Q: What does r2SCAN give for an orthorhombic Ti3VN4(201) slab (space group Cmmm) (top layer Ti3VN4, then Ti3VN4)?
A: The surface energy is 1.5 J m⁻².

Task: estimate the PBEsol result for trigonal CsKCd2As2 (space group P-3m1).
Answer: bulk modulus B 28 GPa

Q: What does r2SCAN give for monoclinic RaCl2·2H2O (space group P21/c)?
A: The zz component of the Ra electric-field-gradient tensor in its principal axis system is -11.6 ×10²¹ V/m² and the η of the EFG at Ra is 0.89.

Q: What does r2SCAN give for an orthorhombic ScZr2Cu3Al3(131) slab (space group Amm2) (top layer 2 Cu, then ScZr)?
A: The electron work function is 4.0 eV.

Task: estimate the r2SCAN result for θ-CuAl2.
Answer: average Cu Bader charge -2.06 e and average Al Bader charge 1.03 e

Task: estimate the PBEsol result for rhombohedral Mg2In2O5 (space group R3m) (-1.5% strain applied along the [0001] axis) (remark: without LO-TO splitting).
Answer: maximum zone-center phonon frequency (no LO-TO splitting) 658 1/cm

Task: estimate the r2SCAN + SOC result for Sc3MnGa3Ge2 (space group P-62m).
Answer: magnetocrystalline anisotropy K 0.11 MJ/m³ and MCA energy 0.11 meV per magnetic atom

Q: What does r2SCAN+rVV10 give for monoclinic Pt2SnS6 (space group C2/m) (temperature: 300 K)?
A: The κ_L along a in a single 100 nm grain is 1.4 W m⁻¹ K⁻¹, the single-grain lattice thermal conductivity κ_l (b axis, 100 nm grain) is 24 W m⁻¹ K⁻¹ and the intragranular κ_lat along the c axis (grain size 100 nm) is 12 W m⁻¹ K⁻¹.

Q: What does r2SCAN give for monoclinic Ce2MnCoSb2O2 (space group Pm)?
A: The heat of formation is -1.9 eV per atom.

Task: estimate the r2SCAN+rVV10 result for monoclinic RbLiAg2Te2 (space group C2/m).
Answer: electron effective mass m* 0.28 m_0

Q: What does AFQMC give for triclinic AsSI (space group P-1)?
A: The cohesive energy per atom is 2.637 eV per atom.

Q: What does r2SCAN+SOC give for tetragonal RbBe4As3 (space group P4/mmm) (constrained to the CsBe4As3 lattice)?
A: The theoretical smallest direct gap is 1.111 eV.

Task: estimate the r2SCAN shifted to the HSE06 gap result for orthorhombic Ba3Cu2F12 (space group Pnnm).
Answer: photon energy hν at the 1 per micron onset of direct absorption 3.19 eV, theoretical onset–gap separation (E_onset − E_gap) 0.03 eV, photon energy hν at the 10 per micron onset of direct absorption 3.70 eV, direct absorption coefficient at 589 nm 0.00 per μm and limiting efficiency of a 0.5-micrometre-thick solar cell based on the direct absorption spectrum 1.9 %

Q: What does r2SCAN + SOC give for orthorhombic Sc2Mo3Si4 (space group Pnma) (remark: The undoped crystal's own electrons and holes change the coefficient by 10 μV/K or more up to 10²¹ per cm³ at 300 K, up to 10²¹ at 600 K and up to 10²¹ at 900 K, and the second set's often at heavier doping and lower temperature too. Those values, of which some even have their sign reversed, hang on the overlap, and on giving electrons and holes the same relaxation time. HSE06 gives these bands no gap)?
A: The Seebeck tensor component S_cc at 300 K without doping is 18 μV K⁻¹, the Seebeck tensor component S_cc at 600 K without doping is -29 μV K⁻¹ and the Seebeck tensor component S_cc at 900 K without doping is -61 μV K⁻¹.

Q: What does r2SCAN give for TiRhPtAl (space group I-4m2)?
A: The ħω_p (intraband, unscreened) is 2.92 eV, the smallest eigenvalue of the unscreened plasma frequency tensor is 2.16 eV, the energy of the lowest-lying plasmon is 14.95 eV, the solar absorptivity of the opaque material is 47 %, the VLT (10 nm film) is 17 % and the spectral width of the indefinite-permittivity range is 0.00 eV.

Q: What does PET-OMat-S (machine-learned potential) give for monoclinic Ca2Pd2InSn3 (space group Cm)?
A: The VRH shear modulus G is 22.16 GPa, the E_Hill is 58.70 GPa, the VRH Poisson's ratio is 0.324, the v_L (polycrystal) is 3.564 km s⁻¹, the transverse sound velocity v_t of the polycrystalline aggregate is 1.817 km s⁻¹ and the θ_D from the mean sound velocity is 211.2 K.

Q: What does r2SCAN give for orthorhombic Mg2RuH4 (space group Cmcm)?
A: The n(Ru 4d) per atom summed over filled states is 7.9, the occupied Ru 4d band center relative to the valence band maximum is -2.39 eV, the n(H 1s) per atom summed over filled states is 1.3 and the occupied H 1s band center relative to the valence band maximum is -5.20 eV.

Q: What does r2SCAN give for orthorhombic Sc2Co2Al (space group Cmmm)?
A: The mean local plus induced spin moment per Co atom is 0.83 μB.

Task: estimate the PBEsol result for tetragonal SrRhZn (space group P4/nmm).
Answer: min. optical phonon freq. at Γ (imag. as negative) 78.77 1/cm, phonon-induced electrical resistivity parallel to the basal plane at 300 K 12.04 μΩ cm, 300 K lattice-scattering resistivity along c 52.41 μΩ cm, λ_e-ph 0.265 and conduction-electron mean free path at 300 K 10.61 nm

Task: estimate the r2SCAN + SOC result for hole carriers in orthorhombic Sn2IF3 (space group Cmcm).
Answer: Seebeck coefficient at 600 K and a carrier concentration of 1e+18 cm⁻³ 600 μV K⁻¹, Seebeck coefficient at 600 K and a carrier concentration of 1e+19 cm⁻³ 404 μV K⁻¹, Seebeck coefficient at 600 K and a carrier concentration of 1e+20 cm⁻³ 228 μV K⁻¹ and Seebeck coefficient at 600 K and a carrier concentration of 1e+21 cm⁻³ 132 μV K⁻¹

Q: What does r2SCAN give for ZnAl3 (space group Pm-3m)?
A: The ħω_p (intraband, unscreened) is 11.87 eV, the energy of the lowest-lying plasmon is 15.72 eV, the plasmonic quality factor −ε_1/ε_2 at 633 nm is 0.93, the solar absorptivity of the opaque material is 11 %, the VLT (10 nm film) is 7 % and the mean imaginary part of the interband dielectric function from 800 to 2500 nm is 34.

Q: What does r2SCAN give for tetragonal Sr2Mg2SiGe (space group P4mm) (-2.25% strain applied along the [110] axis)?
A: The a is 4.497 angstrom, the unit-cell edge length c is 7.616 angstrom, the density ρ is 3.500 g/cm^3, the nearest-neighbor distance averaged over all atoms is 2.954 angstrom, the min. Sr–1NN distance is 3.274 angstrom and the longest Sr–X distance (X = first-shell neighbor) is 3.440 angstrom.

Q: What does r2SCAN with HSE06 band edges give for Co on Ta's site in Ba2InTaO6 (space group Fm-3m)?
A: The double acceptor level (-/2-) above E_v is 2.38 eV, the double acceptor level (-/2-) below E_c is 3.50 eV, the triple acceptor level (2-/3-) above E_v is 3.42 eV, the triple acceptor level (2-/3-) below E_c is 2.46 eV and the transition level (3-/4-) above E_v is 5.70 eV.

Q: What does r2SCAN give for Ca2IrCuN (space group P4/mmm)?
A: The Re(ε) at 633 nm is -4.8 and the imaginary part of the dielectric function at 633 nm is 12.